compound; symmetry; theory; result
SrMg2Al2N4; Cm; DFT (r2SCAN); "⟨q_Bader⟩(Sr) 1.48 e; ⟨q_Bader⟩(Mg) 1.68 e; ⟨q_Bader⟩(Al) 2.46 e; ⟨q_Bader⟩(N) -2.44 e"
SrV3O8; C2/m, No. 12; DFT (r2SCAN); atomic volume 14.1 Å³ per atom